Calculated properties

r2SCAN predicts that tetragonal LiAg2TaSe4 in I-4 has a unit-cell volume (Z = 2) of 416.6 Å³.
r2SCAN gives tetragonal Ta2PtNiCu2Al2 in P-4m2 a unit-cell volume (Z = 1) of 113.6 Å³.
PBE+U predicts that hexagonal CsBe3CoF9 in P-6c2 has a unit-cell volume of 407.7 Å³ and a number of formula units Z of 2.
r²SCAN+rVV10 predicts that Cs2TeAt4I2 in I4/mmm has a unit-cell volume (Z = 2) of 833.8 Å³ and a volume per atom of 46.32 Å³.
r2SCAN gives FeB-type HfSi in Pnma a unit-cell volume (8 atoms) of 135.4 Å³.
r2SCAN predicts that orthorhombic Sc6GeS4 in Cmcm has a unit-cell volume (44 atoms) of 825.4 Å³.
PBEsol gives rhombohedral In3Al2PSb4 in R3m a unit-cell volume (hexagonal axes) of 912.9 Å³ and a number of formula units Z of 3.
r2SCAN predicts that tetragonal Y4IrZn3 in P4/mmm has a unit-cell volume of 175.1 Å³ and a number of atoms in the cell of 8.
r2SCAN gives CsCO in I4/mmm a unit-cell volume of 258.0 Å³ and a number of formula units Z of 4.
r²SCAN+rVV10 gives orthorhombic Sr2RhAs in Amm2 a unit-cell volume of 215.0 Å³ and a number of formula units Z of 2.
r2SCAN predicts that cubic perovskite NaMoO3 has a unit-cell volume of 57.91 Å³, a number of atoms in the cell of 5 and a volume per atom of 11.58 Å³.
r2SCAN gives rhombohedral Co8Ge in R-3 a unit-cell volume (hexagonal axes, 27 atoms) of 303.5 Å³.
SOGGA predicts that monoclinic HfPdSi in C2/m has a unit-cell volume (Z = 4) of 188.8 Å³.
PBE gives rhombohedral K3LuCl6 in R-3 a unit-cell volume (hexagonal axes) of 1042 Å³ and a number of formula units Z of 3.
r2SCAN gives tetragonal CePdGeH in P4/nmm a unit-cell volume (Z = 2) of 133.8 Å³ and a volume per atom of 16.72 Å³.
PBE predicts that trigonal CdGeNAs in P3m1 has a unit-cell volume of 80.36 Å³, a number of formula units Z of 1 and a volume per atom of 20.09 Å³.